Calculated properties

indium oxide (In2O3) [P21/m, no. 11] / DFT-r2SCAN / cell volume 243.6 Å³ / number of atoms in the cell 20 / volume per atom 12.18 Å³
HfFe2Al intermetallic [Fm-3m, no. 225] / SevenNet-0 (machine-learned potential) / unit cell volume 217.8 Å³ / number of atoms in the cell 16 / volume per atom 13.61 Å³
Mg36TcIr17 intermetallic [P4/mmm, no. 123] / DFT-r2SCAN / cell volume 899.1 Å³ / number of atoms in the cell 54 / volume per atom 16.65 Å³
cadmium selenide (CdSe) [I4/m, no. 87] / PBEsol+D3 / unit cell volume (Z = 8) 522.9 Å³ / volume per atom 32.68 Å³
Sc2Se3 [R-3c] / DFT-HSE06 / volume of the conventional unit cell (hexagonal axes, 30 atoms) 728.0 Å³
strontium manganese iron nitride Sr8Mn2FeN8 [C2/m, no. 12] / DFT-r2SCAN / unit cell volume 719.3 Å³ / number of atoms in the cell 38
Ti6In2N [Fm-3m] / WC / volume of the unit cell (Z = 4) 567.6 Å³
face-centered cubic silver / DFT-r2SCAN / unit-cell volume 69.24 Å³ / number of atoms in the cell 4
hafnium zirconium iridium arsenide HfZr3Ir4As4 [P-43m, no. 215] / AM05 / cell volume 224.1 Å³ / number of atoms in the cell 12
sodium boride NaB15 [Imma, no. 74] / LAK / unit-cell volume (64 atoms) 509.4 Å³
digallium pentatelluride (Ga2Te5) [I4/m, no. 87] / PET-MAD-S 1.6+D3(BJ) (machine-learned potential) / volume of the unit cell (14 atoms) 435.2 Å³ / volume per atom 31.09 Å³
Fe2PtNi intermetallic [Pmmm, no. 47] / EAM (force field) / volume of the unit cell 47.31 Å³ / number of atoms in the cell 4
samarium iron germanide SmFeGe [P4/nmm, no. 129] / PET-OMat-S (machine-learned potential) / unit-cell volume (Z = 2) 116.0 Å³ / volume per atom 19.33 Å³
LiSi5BO12 [P1, no. 1] / DFT-r2SCAN / unit-cell volume 736.1 Å³ / number of atoms in the cell 38
Heusler Co2FeGe [Fm-3m, no. 225] / BLYP / unit cell volume (16 atoms) 198.7 Å³
Ga2AlPTe3 [Cm] / DFT (LDA) / volume of the unit cell (14 atoms) 372.7 Å³
Lu4Bi3 intermetallic [I-43d, no. 220] / DFT-r2SCAN / volume of the conventional unit cell 776.4 Å³ / number of formula units Z 4
Sr-122 (SrFe2As2) [I4/mmm, no. 139] / r²SCANh / unit cell volume (Z = 2) 204.9 Å³
ScMgPdPt intermetallic [F-43m, no. 216] / DFT-r2SCAN / cell volume 267.2 Å³ / number of formula units Z 4
potassium lead mercury iodide K2PbHgI6 [P1, no. 1] / r²SCAN+rVV10 / volume of the unit cell (10 atoms) 438.9 Å³
mercury(I) tellurite (Hg2TeO3) [Pma2, no. 28] / MACE-MPA-0+D3(BJ) (machine-learned potential) / unit cell volume 249.8 Å³ / number of formula units Z 2 / volume per atom 20.82 Å³
Sc3TiCu4 intermetallic [P4/mmm, no. 123] / MACE-MPA-0 (machine-learned potential) / conventional cell volume (Z = 1) 133.6 Å³
tantalum niobium oxide TaNbO5 [Cc, no. 9] / r²SCAN+D4 / unit cell volume (Z = 4) 333.8 Å³
copper platinum oxide CuPtO2 [Pmna, no. 53] / r²SCAN+U / unit cell volume (16 atoms) 190.4 Å³